Simulation summary

According to HSE06 + spin-orbit coupling, p-type carriers in NiScP in Pnma, no. 62 has a 600 K Seebeck coefficient when doped to 1e+18 carriers per cubic centimeter of -16 μV/K, a 600 K Seebeck coefficient when doped to 1e+19 carriers per cubic centimeter of -8 μV/K, a 600 K Seebeck coefficient when doped to 1e+20 carriers per cubic centimeter of 52 μV/K and a 600 K Seebeck coefficient when doped to 1e+21 carriers per cubic centimeter of 34 μV/K.
At the HSE06 level, a neutral selenium-site vacancy (V_{Se}) (next to 2 Cu and 2 Rh) in RhCu2Se4 in P2/m, no. 10 (28 atoms/cell) shows an electronic density of states near the Fermi level (within about 0.4 eV) of 0.309 states/eV per atom.
At the r²SCAN level, Cr5S8 in C2/m (remark: not the ground state) shows an electronic density of states near the Fermi level (within about 0.4 eV) of 0.288 states/eV per atom, a spin polarization ratio near the Fermi energy of 94.55 % and a maximum local spin moment of 2.960 μ_B.
At the LDA level, MgAuB4 in P6/mmm shows an electronic density of states near the Fermi level (within about 0.2 eV) of 0.294 states/eV per atom.
At the r²SCAN level, Ga3O7P in R3m, no. 160 (remark: signs depend on the cell's orientation) shows a piezoelectric polarisation per unit strain, e15 of 0.56 C m⁻², a piezoelectric polarisation per unit strain, e22 of 0.67 C m⁻², a piezoelectric polarisation per unit strain, e31 of 0.41 C m⁻² and a piezoelectric polarisation per unit strain, e33 of 0.32 C m⁻².
At the r2SCAN + spin-orbit coupling level, p-type carriers in paraelectric barium monoaluminate shows a maximum PF/τ at 300 K of 22 ×10¹⁰ W/(m K² s).
At the HSE06 level, NiRuV in P-6m2, no. 187 shows a lowest Γ-point phonon frequency excluding acoustic modes (imaginary reported as negative) of -150.7 cm^-1.
At the r2SCAN+rVV10 level, C10H12N4O5S2Zn in C2/c, no. 15 shows a volume per atom of 10.2 A^3/atom.
According to r²SCAN, EuNaAsS4 in Ama2, no. 40 has a 3p-projected electron count per S site in the occupied bands of 4.6 and an occupied S 3p band center relative to the valence band maximum of -3.73 eV.
At the r²SCAN level, Mg2AgGe2 in P4/mbm shows a main component V_zz of the EFG tensor at Mg of 0.74 ×10²¹ V/m², a Mg quadrupolar asymmetry parameter η_Q of 0.27, a magnitude of e²qQ/h at the Mg site of 3.56 MHz, a highest Mg NQR frequency of 1.05 MHz, a main component V_zz of the EFG tensor at Ag of 10.6 ×10²¹ V/m² and an Ag quadrupolar asymmetry parameter η_Q of 0.00.
According to r²SCAN, Ca2Rh4Ga3Sn in P-4m2 has a ⟨q_Bader⟩(Ca) of 1.45 e, a ⟨q_Bader⟩(Rh) of -1.00 e, a ⟨q_Bader⟩(Ga) of 0.25 e and a ⟨q_Bader⟩(Sn) of 0.39 e.
At the r2SCAN + spin-orbit coupling level, Ca2PtSnO6 in P21/c shows a conductivity-to-relaxation-time ratio (undoped, most conductive direction, 900 K) of 0.00091 ×10¹⁸ per Ω m s, a second-largest principal value of intrinsic σ/τ at 900 K of 0.00073 ×10¹⁸ per Ω m s and an undoped σ/τ along the least conducting axis at 900 K of 0.00069 ×10¹⁸ per Ω m s.
At the SevenNet-0+D3(BJ) (machine-learned potential) level, Zr2MgO5 in Cmcm, no. 63 shows a volume per atom of 13.7 A^3/atom.
According to r²SCAN, Sn2AuPtLa in P4/nmm, no. 129 has a minimum platinum–tin bond distance d_min of 2.60 Å, a minimum gold–tin bond distance d_min of 2.77 Å and a minimum lanthanum–tin bond distance d_min of 3.49 Å.
At the r²SCAN level, CuTbPbSe3 in Pnma, no. 62 shows an elastic tensor component C11 of 98.6 GPa, an elastic tensor component C12 of 23.7 GPa, an elastic tensor component C13 of 34.5 GPa, an elastic tensor component C22 of 110 GPa, an elastic tensor component C23 of 36.5 GPa and an elastic tensor component C33 of 73.3 GPa.
According to LDA, a neutral germanium-on-carbon antisite (Ge_{C}) in InSc4GeC2 in P-6m2, no. 187 (32-atom simulation cell, with respect to the elemental phases) (remark: doubtful: it includes the strain energy of another functional's geometry) has a formation enthalpy of 1.45 eV.
At the r²SCAN level, FeNi3Se4 in P-43m, no. 215 shows an average Bader volume of Ni of 13.3 Å³, an average Bader volume of Fe of 11.0 Å³ and an average Bader volume of Se of 26.1 Å³.
At the r²SCAN level, LaMoO4F in C2/m shows a 2p-projected electron count per F site in the occupied bands of 5.5, an occupied F 2p band center relative to the valence band maximum of -1.76 eV, a 2p-projected electron count per O site in the occupied bands of 4.7 and an occupied O 2p band center relative to the valence band maximum of -1.64 eV.
At the r2SCAN+rVV10 level, Sr6P3N in R-3, no. 148 (remark: without LO-TO splitting) shows a highest-frequency Γ mode without LO–TO splitting of 338 cm^-1.
At the r2SCAN+rVV10 with HSE06 band edges level, a bromine-site vacancy (V_{Br}) in K8At5Br3 in R-3m, no. 166 (remark: further charges may be stable) shows a full width at half maximum of the emission band at 300 K for hole capture at charge 0 of 0.35 eV.
According to r²SCAN, V4TiS8 in P63/mmc, no. 194 has a 3d-projected electron count per Ti site in the occupied bands of 2.7, a mean energy of the filled titanium 3d states measured from the Fermi level of -3.31 eV, a 3d-projected electron count per V site in the occupied bands of 3.9, a mean energy of the filled vanadium 3d states measured from the Fermi level of -2.46 eV, a 3p-projected electron count per S site in the occupied bands of 4.5 and a mean energy of the filled sulfur 3p states measured from the Fermi level of -4.02 eV.
According to r²SCAN, the Sn4AuRh2(10-11) surface in R-3m, no. 166 (top layer Sn, then Sn and Rh) has an outward shift δz of outer Sn atoms with respect to mid-slab of -0.35 Å.
According to GGA-PBEsol, rock-salt thulium monoantimonide has an electronic density of states near the Fermi level (within about 0.2 eV) of 5.005 states/eV per atom, a mean Fermi speed of 0.802 10⁵ m/s, a spin polarization ratio near the Fermi energy of -88.13 % and a maximum local spin moment of 1.455 μ_B.
According to HSE06, C7H7NO2 in P21, no. 4 has a calculated E_g of 4.83 eV.